Simulation summary

hexagonal WC (space group P-6m2) (-1.5% biaxial strain in the (11-20) plane) was studied in r2SCAN, where its strain normal to the (11-20) plane equals 0.969 %.